| Compound | Symmetry | Theory | Volume per atom [Å³ per atom] |
|---|---|---|---|
| LaRh₂Si₂N | I4/mmm, no. 139 | r²SCAN | 16 |
| Ca₂Pd₃Au₃ | Pmmm, no. 47 | r²SCAN | 18 |
| ordered Ba₀.₅Sr₀.₅O₂ | Pmmm, no. 47 | GGA-PBEsol | 16 |
| MgHg₂SeTe₂ | P3m1, no. 156 | r²SCAN | 33 |